Formula & Theory & Remark & Work of separation [J/m²] \\
\hline
fcc Ag(100)/tetragonal AgAlS$_2$(101) interface & r2SCAN+rVV10 & this method failed a lab check: work of separation & 1.22 \\